Fm3̄m TiN(100) on R3̄m GeSb₂Te₄(0001)
functional: r²SCAN+rVV10
shortest distance across: 3.09 Å
interface dipole: -1.28 eV

F4̄3m NiMnSb(110) on Pnma GdScO₃(001)
functional: r²SCAN+rVV10
shortest distance across: 1.90 Å
interface dipole: 0.63 eV

Fm3̄m ThO₂(111) on Fd3̄m Si(111)
functional: r²SCAN+rVV10
shortest distance across: 1.75 Å

P6₃/mmc Pm(0001) on P6₃mc AlN(0001)A, lattice match 2
functional: r²SCAN+rVV10
shortest distance across: 2.34 Å
interface dipole: 0.230 eV

P3₁21 GaPO₄(0001) on Pnma BaCu₂Se₂(001)
functional: r²SCAN+rVV10
shortest distance across: 2.34 Å

I4/mmm WSi₂(001) on F4̄3m CdTe(100)
functional: r²SCAN+rVV10
shortest distance across: 2.73 Å
interface dipole: 0.178 eV

F4̄3m ZnSe(100) on I4̄2d SiO₂(110)
functional: r²SCAN+rVV10
shortest distance across: 1.84 Å

C2/m Nb₂Se(100) on F4̄3m GaAs(110)
functional: r²SCAN+rVV10
shortest distance across: 2.62 Å
interface dipole: -0.590 eV